First-principles data

Crystal	Space group	System	Functional	Remark	Result
SrYAgTe3	Pnma	-	r²SCAN+rVV10	-	energy above hull 0.0 meV/atom; cohesive energy 4.26 eV/atom; density 5.95 g/cm³; formation energy with spin-orbit coupling -1.423 eV/atom
(101) Ag$_2$InGaSe$_4$ surface	I-4	Se-terminated, with Ga, Se and In beneath, from the bulk band edges	hybrid DFT (HSE06)	-	surface electron affinity 4.9 eV
C10H11MnO3	P21/m	-	DFT (r2SCAN)	-	r2SCAN gap without the coupling 3.92 eV
Ba$_2$AlNbO$_6$	Fm-3m	-	DFT (PBEsol)	without LO-TO splitting	highest zone-center phonon 760 cm-1
MAX-phase Nb$_2$GeC	-	-	r²SCAN with the coupling to phonons	-	Sommerfeld coefficient γ in r2SCAN, with any correction for spin-orbit coupling 4.19 mJ/(mol K²)
LiAlSi$_7$As$_2$	P-3m1	-	DFT (r2SCAN)	-	shear modulus 34 GPa; Young's modulus 87 GPa
MnSnO$_4$	I-4m2	-	r²SCAN+U	-	bulk modulus 171 GPa
Ti$_4$CuAl$_3$	P4/mmm	-	DFT (PBEsol)	-	elastic constant C33 184.0 GPa; elastic constant C44 113.2 GPa; Poisson's ratio (Hill average) 0.261; longitudinal speed of sound in a polycrystal 6.941 km/s; transverse speed of sound in a polycrystal 3.950 km/s; elastic Debye temperature 527.3 K
BiInS$_2$	R-3m	holes	HSE06 with spin–orbit coupling	-	Seebeck coefficient at 300 K (doping 1e+18 per cm³) -1 μV/K; Seebeck coefficient at 300 K (doping 1e+20 per cm³) -2 μV/K; Seebeck coefficient at 300 K (doping 1e+21 per cm³) -2 μV/K
RbMgAgTe$_2$	I-4m2	-1% uniaxial strain along [001]	DFT (PBEsol)	-	lowest optical phonon at the zone centre (negative if imaginary) 47.28 cm⁻¹; mean electronic relative permittivity 6.387; long-wavelength refractive index (mean over directions) 2.527
Fm-3m Ir(100) on F-43m CdSe(100)	-	-	r²SCAN+rVV10	this method failed a lab check: work of separation	work of separation 2.83 J/m²
La$_3$Cu$_2$Au	P-3m1	-	DFT (r2SCAN)	-	interband ε2 (3 eV) 7.5; interband ε2 (5 eV) 6.8
(010) PN$_2$H surface	P2$_1$2$_1$2$_1$	N-terminated, with H beneath	DFT (r2SCAN)	-	surface energy 1.6 J/m2
Ca$_4$SiN$_4$	P-1	-	DFT (r2SCAN)	-	bulk modulus 100 GPa
tetragonal YNbO$_4$	-	vacancy on the O sublattice ($\mathrm{V_{O}}$)	r²SCAN with HSE06 band edges	further charges may be stable	unpaired electrons (charge +2) 0.00; unpaired electrons (charge +1) 1; unpaired electrons (charge 0) 0.00
HfTi$_3$	R-3m	j: 0.2, double counting: fixed, bands: pbesol, kelvin: 600	PBEsol+DMFT at 600 K with J = 0.2 eV and a fixed double counting	-	magnetic ions' share of the states at the poorer edge of the gap by DMFT, taken as 0 if there is no gap or a wide band sets it 0.00 %
Sr$_3$ErRhO$_6$	R-3c	at 600 K	DFT (r2SCAN)	-	lattice thermal conductivity 2.9 W/(m K); isotopically pure lattice thermal conductivity 2.9 W/(m K); lattice thermal conductivity in 100 nm grains 2.4 W/(m K); lattice thermal diffusivity 1.0 mm²/s; isochoric heat capacity 2.80 MJ/(m³ K); heat capacity weighted anharmonic linewidth percent of frequency 3.8
CsKSSe	P3m1	-	hybrid DFT (HSE06)	-	hole mass (harmonic mean over directions) 3.084 m_e
Pd$_5$Ga$_6$	Immm	-	DFT (r2SCAN)	-	plasma frequency 4.81 eV; rms Fermi velocity 6.28 ×10⁵ m/s; resistivity times mean free path 14.1 ×10⁻¹⁶ Ω m²; lowest plasma frequency 4.29 eV; highest plasma frequency 5.21 eV; resistivity times mean free path along best axis 12.7 ×10⁻¹⁶ Ω m²
GdYB$_8$	Cmmm	-	DFT (r2SCAN)	-	mean Bader basin volume (Gd) 15.6 Å³; mean Bader basin volume (Y) 14.0 Å³; mean Bader basin volume (B) 9.1 Å³
amorphous Ge22Sb7Se43Te28	-	-	DFT (r2SCAN)	a learned potential made the glass	static dielectric constant 15.8
amorphous arsenic-antimony-selenium (20 at.% As, 20 at.% Sb and 60 at.% Se)	-	-	r²SCAN+rVV10	a learned potential made the glass	electronic dielectric constant 9.73; static dielectric constant 20.4
CrUO4	Pbcn	-	r²SCAN+U	-	nearest neighbours (Cr–O) 1.97 Å; nearest neighbours (U–O) 2.12 Å
ScPd$_2$In$_3$	Pmc2$_1$	-	DFT (r2SCAN)	-	states at the Fermi level 0.34 per eV per atom
SrPd$_3$Tl$_2$	P6/mmm	-	DFT (r2SCAN)	-	states at Fermi level with spin-orbit coupling 0.23 per eV per atom
Bi2SbS4	Imma	+2% uniaxial strain along [100]	DFT (r2SCAN)	-	density of states within about 0.4 eV of the Fermi level 0.334 states/eV per atom
CsNi2F6	Fd-3m	(100) surface, ending in 2 F (out of CsF4) over F	DFT (r2SCAN)	-	work function 7.6 eV
CrPoO2	R-3m	-	r²SCAN+U	-	nearest neighbours (Cr–O) 2.06 Å; nearest neighbours (Po–O) 2.40 Å
Ra$_2$BiScO$_6$	Fm-3m	-	hybrid DFT (HSE06)	-	theoretical least direct gap 3.15 eV; theoretical band gap with spin-orbit coupling 3.19 eV; theoretical least direct gap with spin-orbit coupling 3.19 eV
TiO(SO$_4$)	C2/c	-	derived from the Bethe-Salpeter equation (on r²SCAN's bands, from G0W0's gap), with any spin-orbit correction	-	photon energy of the first bright exciton, with its try's spin-orbit shift 3.65 eV
CdZn3S4	P-43m	interstitial S	r²SCAN with HSE06 band edges	-	emission width at 300 K (electron capture at charge +1) 0.35 eV
Na$_3$Y$_2$MnO$_6$	C2/m	-	r²SCAN+U	-	electron density of states mass 3.5 m_e; effective density of conduction states at 300 K 1.7e+20 per cm³; distance to the next conduction band of its spin 3.01 eV; distance to the conduction bottom of the other spin 1.96 eV; hole mass 5.2 m_e; hole density of states mass 4.5 m_e